compound  space group  theory  cell volume V [Å³]  number of formula units Z  volume per atom [Å³]
IrF5  C2/c, No. 15  r2SCAN  324.5  4  13.52